Simulation summary

r2SCAN predicts that monoclinic BiP2Sc6Se3 in C2/m has an unscreened Drude plasma energy of 2.77 eV, a smallest eigenvalue of the unscreened plasma frequency tensor of 2.00 eV, a lowest plasmon frequency of 17.56 eV, a solar absorptance of an opaque sample of 59 %, a visible light transmittance of a 10 nm film of 47 % and a bandwidth of hyperbolic dispersion of 0.09 eV. r2SCAN predicts that rhombohedral AgGaPt2Sc4 in R-3m has an unscreened Drude plasma energy of 4.32 eV, a smallest eigenvalue of the unscreened plasma frequency tensor of 4.11 eV, a lowest plasmon frequency of 12.90 eV, a localised surface plasmon Q factor (−ε1/ε2) for 633 nm light of 0.24, a solar absorptance of an opaque sample of 44 % and a visible light transmittance of a 10 nm film of 52 %.